DFT results

Formula  Space group  Functional  Result
PtSi$_2$  Pnnm  TPSS  unit cell volume 95.57 Å³; number of formula units Z 2; volume per atom 15.93 Å³
CuZn$_2$GaSe$_4$  I-4  hybrid DFT (HSE06)  conventional cell volume 362.1 Å³; number of formula units Z 2
ordered ScAgCuIn$_{0.5}$Ga$_{0.5}$  P-4m2  DFT (r2SCAN)  volume of the conventional unit cell (8 atoms) 135.0 Å³; volume per atom 16.88 Å³
Bi2CoCrO6  R3  r2SCAN+U  cell volume V (hexagonal axes, Z = 3) 347.1 Å³; volume per atom 11.57 Å³
CaYC  R3m  rev-vdW-DF2  cell volume (hexagonal axes) 221.2 Å³; number of atoms in the cell 9
Sc$_2$PdAg  Fm-3m  r2SCAN+rVV10  volume of the unit cell (16 atoms) 297.9 Å³; volume per atom 18.62 Å³
Pb$_2$Fe(CN)$_6$  P-3  r2SCAN+rVV10  conventional cell volume (Z = 1) 231.4 Å³
CsMgCuSe$_2$  Cmme  MS-B86bl  unit cell volume 618.5 Å³; number of formula units Z 4
CsKNbF$_6$  P-31c  DFT (r2SCAN)  unit cell volume (18 atoms) 404.5 Å³
La$_2$Ir$_2$AlGa$_2$  Cm  DFT (r2SCAN)  unit cell volume (14 atoms) 290.9 Å³
CaHgSi  F-43m  DFT (r2SCAN)  unit cell volume (Z = 4) 292.2 Å³
ThOSe  P4/nmm  DFT (r2SCAN)  volume of the conventional unit cell (Z = 2) 115.4 Å³; volume per atom 19.24 Å³